Computed values

Formula, Space group, Functional, Remark, Result
Tl3PS4, I-43m, hybrid DFT (HSE06), -, magnetic moment 0.00 μB/formula unit
Ni7PtMnPd3, Pmm2, DFT (r2SCAN), another spin order may be lower, total magnetic moment per formula unit 10.71 μB
W2ThSiC, Cmcm, DFT (r2SCAN), -, magnetic moment per formula unit 0.00 μB
ZrSrN2, R-3m, hybrid DFT (HSE06), -, magnetic moment 0.00 μB/formula unit
inverse Heusler CoMn2Si, -, DFT (PBEsol), -, magnetic moment 3.00 μB/formula unit
TaHfZn7O4N5, Cc, DFT (r2SCAN), -, total magnetic moment per formula unit 0.00 μB
Rh8PbSr7Te8O48, P1, DFT (r2SCAN), the magnetic order is undecided, total spin moment 2.00 μB per formula unit
ZnHg2As2, P212121, r2SCAN+rVV10, -, total spin moment 0.00 μB/formula unit
MnPd2Ga, Fm-3m, WC, another spin order may be lower, net magnetic moment 4.09 μB/formula unit
GaNi8Cr, P4/m, r2SCAN+rVV10, -, net magnetic moment per formula unit 5.95 μB
MnCoSi, Pnma, DFT (PBE), -, total magnetic moment per formula unit 3.20 μB
Sc2GeTe4, C2/m, r2SCANh, -, total magnetic moment 0.00 μB/formula unit
BaV2O10As2, Cc, r2SCAN+U, the magnetic order is undecided, total spin moment per formula unit 0.00 μB
CrFeCsO4, P63, DFT (r2SCAN), -, net magnetic moment 3.00 μB/formula unit
AlNi2YSr2O7, Ima2, r2SCAN+U, -, net moment 0.00 μB/formula unit
HfCl4, P2/c, r2SCAN+rVV10, -, total spin moment 0.00 μB/formula unit
Os3ReTh2, R-3m, DFT (r2SCAN), -, magnetic moment 0.00 μB per formula unit
Ir2Co3, I4/mmm, DFT (LDA), another spin order may be lower, magnetic moment 4.28 μB/formula unit
Ti3C2S, P63/mmc, DFT (r2SCAN), -, net magnetic moment per formula unit 0.00 μB
Pa2PbO6, P-31m, DFT (r2SCAN), -, magnetic moment 0.00 μB per formula unit
spinel Cr2FeS4, -, MS2, in its own antiferromagnetic order, total spin moment 0.00 μB per formula unit
Cu2Mn2N, P4/mmm, DFT (PBEsol), another spin order may be lower, magnetic moment 6.02 μB per formula unit
LuScTi4Co6, I4/mmm, LDA (VWN), -, net moment per formula unit 0.00 μB
Sr-åkermanite (MgSr2Si2O7), P-421m, r2SCAN+rVV10, -, net moment 0.00 μB per formula unit